formula & symmetry & theory & remark & result \\
\hline
HfNbN2 & P-6m2 & PET-MAD-S 1.6 (machine-learned potential) & - & unit cell volume 44.22 Å³; number of atoms in the cell 4 \\
SrHg2InSb & C2/m & PET-OMAD-S (machine-learned potential) & - & unit cell volume 544.3 Å³; number of formula units Z 4; volume per atom 27.21 Å³ \\
Y2CoIn8 & P4/mmm & SevenNet-0 (machine-learned potential) & - & unit cell volume 260.2 Å³; number of formula units Z 1 \\
Mg3Pd4Bi & R-3m & r2SCAN & - & unit cell volume (hexagonal axes, 24 atoms) 409.0 Å³ \\
IrMnCoSi & F-43m & PBEsol & - & unit cell volume (Z = 4) 194.3 Å³; volume per atom 12.14 Å³ \\
rhombohedral cesium germanium chloride & R3m & LDA & doubtful & unit cell volume (hexagonal axes) 412.5 Å³; number of atoms in the cell 15 \\
Sr3CrS5 & P63/mcm & r2SCAN & - & unit cell volume (18 atoms) 397.3 Å³ \\
barium tungstate & I41/amd & r2SCAN & - & unit cell volume (24 atoms) 462.7 Å³ \\
InAlS3 & R3m & LDA & - & unit cell volume (hexagonal axes) 315.2 Å³; number of atoms in the cell 15; volume per atom 21.02 Å³ \\
ZrPt4S5Se5 & Cm & SevenNet-l3i5+D3(BJ) (machine-learned potential) & - & unit cell volume 597.2 Å³; number of formula units Z 2 \\
InPN2O & Cm & PBEsol & - & unit cell volume (Z = 4) 264.7 Å³ \\
Mn3W2Cl12 & P31m & r2SCAN+U+rVV10 & - & unit cell volume (17 atoms) 402.2 Å³ \\
clausthalite (lead selenide) & - & PBEsol & - & unit cell volume 227.7 Å³; number of formula units Z 4 \\
Cu2HgTiSe4 & I-42m & r2SCAN & - & unit cell volume (Z = 2) 373.4 Å³ \\
yttrium monosilicide & P21/m & PET-OMat-S (machine-learned potential) & - & unit cell volume (4 atoms) 86.82 Å³; volume per atom 21.70 Å³ \\
BaCd(SO4)2 & C2/m & r2SCAN & - & unit cell volume (24 atoms) 362.2 Å³; volume per atom 15.09 Å³ \\